Simulation summary

trigonal WSSe [P-3m1] was studied in PBE+D3(BJ), where its volume of the unit cell equals 111.4 Å³ and its number of formula units Z equals 2.
Within mBEEF, tetragonal Ag2AlBSe4 [I-4] is found to have a unit cell volume (Z = 2) of 351.3 Å³ and a volume per atom of 21.96 Å³.